Computed values

r2SCAN + spin-orbit coupling run on monoclinic Cu2HfSeS2 [C2/m, no. 12], conduction-band electrons (remark: The undoped crystal's own electrons and holes change the coefficient by 10 μV/K or more up to 10¹⁸ per cm³ at 900 K, and the second set's often at heavier doping and lower temperature too. Those values hang on the gap, and on giving electrons and holes the same relaxation time. r2SCAN usually makes a gap too narrow) finished: highest power factor over relaxation time (300 K) = 7.8 ×10¹⁰ W/(m K² s), highest power factor over relaxation time (600 K) = 18 ×10¹⁰ W/(m K² s), highest power factor over relaxation time (900 K) = 24 ×10¹⁰ W/(m K² s)